Calculated properties

According to r2SCAN, orthorhombic Cd2PdCa [Pnma, No. 62] has a unscreened plasma energy of free electrons of 4.23 eV, a least unscreened plasma energy over polarisations of 3.84 eV, a lowest plasmon of 8.41 eV, a plasmonic quality −ε1/ε2 at 633 nm of 0.82, a sunlight absorbed by an opaque piece of 31 % and a daylight through a 10 nm film of 40 %.